r2SCAN+U run on Mg2MnIrO6 [R3, #146] finished: hull distance = 96 meV/atom, DOS at the Fermi level = 0.27 per eV per atom, band value of the electronic specific heat coefficient = 6.4 mJ/(mol K²), mass density = 6.44 g cm⁻³, formation energy with SOC = -2.049 eV per atom
DFT-r2SCAN run on Y2MgRh4Si3 [P-4m2, #115] finished: hull distance = 32 meV/atom, cohesive energy of the solid = 5.59 eV per atom, DOS at the Fermi level = 0.64 per eV per atom, band value of the electronic specific heat coefficient = 15.1 mJ/(mol K²), mass density = 6.86 g cm⁻³
DFT-r2SCAN run on Sr2PtAg3Sn4 [P-4m2] finished: hull distance = 56 meV/atom, cohesive energy of the solid = 3.55 eV per atom, DOS at the Fermi level = 0.44 per eV per atom, band value of the electronic specific heat coefficient = 10.3 mJ/(mol K²), mass density = 7.77 g cm⁻³, formation energy with SOC = -0.450 eV per atom
DFT-r2SCAN run on rutile NbO2 [P4_2/mnm, #136] finished: hull distance = 51 meV/atom, cohesive energy of the solid = 6.78 eV per atom, DOS at the Fermi level = 0.48 per eV per atom, band value of the electronic specific heat coefficient = 3.39 mJ/(mol K²), mass density = 5.87 g cm⁻³ [experimental value: density = 5.9 g/cm³ (rutile type); NbO2 (tetragonal, I41/a): cohesive energy = 6.9272 eV per atom (0 K)]
DFT-r2SCAN run on ZrTi4S8 [R-3m, #166] finished: hull distance = 21 meV/atom, cohesive energy of the solid = 5.35 eV per atom, DOS at the Fermi level = 0.53 per eV per atom, band value of the electronic specific heat coefficient = 16.1 mJ/(mol K²), mass density = 3.65 g cm⁻³
r2SCAN+rVV10 run on TlAuUTe3 [P21/m] finished: hull distance = 21 meV/atom, cohesive energy of the solid = 3.89 eV per atom, DOS at the Fermi level = 0.55 per eV per atom, band value of the electronic specific heat coefficient = 7.74 mJ/(mol K²), mass density = 8.71 g cm⁻³, formation energy with SOC = -0.581 eV per atom
DFT-r2SCAN run on YRh2Al9 [I4_1/amd, #141] finished: hull distance = 64 meV/atom, cohesive energy of the solid = 4.53 eV per atom, DOS at the Fermi level = 0.33 per eV per atom, band value of the electronic specific heat coefficient = 9.2 mJ/(mol K²), mass density = 4.57 g cm⁻³
DFT-r2SCAN run on Y6IrS5 [C2/m, #12] finished: hull distance = 0.0 meV/atom, cohesive energy of the solid = 5.93 eV per atom, DOS at the Fermi level = 0.60 per eV per atom, band value of the electronic specific heat coefficient = 17.0 mJ/(mol K²), mass density = 5.56 g cm⁻³, formation energy with SOC = -2.048 eV per atom
DFT-r2SCAN run on ScBe13 [Fm-3c, #226] finished: hull distance = 0.0 meV/atom, cohesive energy of the solid = 3.99 eV per atom, DOS at the Fermi level = 0.20 per eV per atom, band value of the electronic specific heat coefficient = 6.7 mJ/(mol K²), mass density = 2.13 g cm⁻³ [experimental value: density = 2.088 g/cm³ (X-ray density)]
DFT-r2SCAN run on Sr8Mg2Au [C2/m, #12] finished: hull distance = 64 meV/atom, cohesive energy of the solid = 2.06 eV per atom, DOS at the Fermi level = 0.99 per eV per atom, band value of the electronic specific heat coefficient = 25.6 mJ/(mol K²), mass density = 3.33 g cm⁻³, formation energy with SOC = -0.132 eV per atom
DFT-r2SCAN run on ScFeIn2 [Cmcm, #63] finished: hull distance = 208 meV/atom, cohesive energy of the solid = 3.51 eV per atom, DOS at the Fermi level = 0.54 per eV per atom, band value of the electronic specific heat coefficient = 5.12 mJ/(mol K²), mass density = 6.85 g cm⁻³
DFT-r2SCAN run on Y2Pt2Ga [Immm, #71] finished: hull distance = 77 meV/atom, cohesive energy of the solid = 5.67 eV per atom, DOS at the Fermi level = 0.50 per eV per atom, band value of the electronic specific heat coefficient = 5.85 mJ/(mol K²), mass density = 10.26 g cm⁻³, formation energy with SOC = -1.170 eV per atom